Compound & Symmetry & System & Functional & Remark & Result \\
\hline
Si0.90625Sn0.09375/Ge on Si(001) & - & - & HSE06 with spin–orbit coupling & - & band offset CBM(second layer) − CBM(first layer) 0.429 eV; computed band gap E$_{g}$ of the first layer 0.693 eV; computed band gap E$_{g}$ of the second layer 0.455 eV \\
Ag$_{3}$Y$_{2}$CsS$_{5}$ & Cmcm & - & r2SCAN shifted to the HSE06 gap & - & a-axis refractive index at 589 nm 2.58; refractive index at 589 nm for light polarized along b 2.60; refractive index n in the crystallographic c direction at λ = 589 nm 2.68 \\
monoclinic ZrO2 & P21/c & Sr on Zr's site next to a vacancy of O & HSE06 & - & metastable donor level (+/0) above E$_{v}$ 0.54 eV; metastable donor level (+/0) below E$_{c}$ 4.67 eV \\
FePbRbBr$_{5}$ & C2/c & - & r2SCAN+U+rVV10 shifted to the HSE06 gap & - & 589 nm refractive index along an indicatrix axis inclined at 34° to a 1.92; refractive index at 589 nm for light polarized along b 1.96; refractive index (589 nm, 11° from c) 1.96 \\
Pd$_{8}$Rh & I4/mmm & under biaxial strain of +2.25% in the (001) plane & GFN1-xTB (tight binding) & - & mean atomic volume 15.8 Å^3/atom \\
GaCu$_{2}$TeS$_{2}$ & Cc & - & HSE06 & - & computed E$_{g}$ 0.00 eV \\
PtCoY$_{2}$B & P4/mmm & - & MACE-MPA-0 (machine-learned potential) & - & lowest zone-centre optic mode frequency (negative when imaginary) -43.65 1/cm \\
V$_{2}$Cs$_{2}$Br$_{5}$Cl & Amm2 & - & PBEsol & not the ground state & lowest zone-centre optic mode frequency (negative when imaginary) 29.00 1/cm \\
Ia-3 La$_{2}$O$_{3}$(110)/I-42d MgGeAs$_{2}$(110) heterojunction & - & - & r2SCAN+rVV10 with HSE06 band edges & - & band offset VBM(film) − VBM(substrate) -2.63 eV; band offset CBM(film) − CBM(substrate) 0.77 eV \\
Ag$_{6}$ScY & C2/m & - & r²SCAN & - & unscreened Drude plasma energy 4.66 eV; minimum principal-axis bare plasma energy ħω_p,min 3.68 eV; lowest plasmon frequency 10.02 eV; localised surface plasmon Q factor (−ε$_{1}$/ε$_{2}$) for 633 nm light 0.32; solar absorptance of an opaque sample 39 %; fraction of daylight transmitted by a 10-nm-thick film 41 % \\
La8GeSe3S4 & R-3m & - & r2SCAN+rVV10 & - & compression modulus 78 GPa \\
Hf$_{2}$NaN$_{3}$ & P-3m1 & +1% biaxial strain in (0001), no Poisson relaxation & PBEsol & - & lowest zone-centre optic mode frequency (negative when imaginary) 69.26 1/cm \\
GaIrTi & P-62m & - & r²SCAN & - & ε$_{2}$^inter(0.5 eV) 7.9; ε$_{2}$^inter(0.75 eV) 11; ε$_{2}$^inter(1 eV) 15; ε$_{2}$^inter(1.25 eV) 23; ε$_{2}$^inter(1.5 eV) 24; ε$_{2}$^inter(2 eV) 32 \\
PbSi$_{7}$C$_{2}$Ge$_{6}$ & Imm2 & - & MACE-MPA-0 (machine-learned potential) & without LO-TO splitting & highest optical phonon frequency at Γ 483 1/cm \\
MgGa2GeN4 & I-42m & - & r²SCAN & - & mean on-site interatomic force constant (IFC) for Mg 202 N/m; mean on-site interatomic force constant (IFC) for Ga 289 N/m; mean on-site interatomic force constant (IFC) for Ge 450 N/m; mean on-site interatomic force constant (IFC) for N 306 N/m \\
P6$_{3}$/mmc NiAs(10-10) on top of C2/c LiTa$_{3}$O$_{8}$(110) & - & - & r2SCAN+rVV10 & this method failed a lab check: work of separation & interfacial work of separation 0.474 J/m2 \\